First-principles data

[PBEsol+D3(BJ)] LiCdInSe3 (#1): volume of the conventional unit cell (Z = 1) = 153.1 Å³
[r2SCAN meta-GGA] MnNiRh2 (I-4m2): volume of the conventional unit cell (Z = 2) = 103.7 Å³, volume per atom = 12.96 Å³
[r2SCAN meta-GGA] Mn2FeAl (#44): volume of the conventional unit cell = 103.7 Å³, number of atoms in the cell = 8, volume per atom = 12.96 Å³
[PET-OMat-S (machine-learned potential)] Al5GaAs4Sb2 (#8): volume of the conventional unit cell (24 atoms) = 614.7 Å³
[r2SCAN meta-GGA] IrPdSn4 (#123): volume of the conventional unit cell = 131.7 Å³, number of formula units Z = 1
[DFT (PBE)] LiScS2 (#166): volume of the conventional unit cell (hexagonal axes, 12 atoms) = 216.1 Å³
[DFT (PBEsol)] HfTiNb2O8 (C222): volume of the conventional unit cell = 308.5 Å³, number of formula units Z = 2
[PET-OMAD-S (machine-learned potential)] Rh4Bi4Se3S (#146): volume of the conventional unit cell (hexagonal axes) = 728.0 Å³, number of formula units Z = 3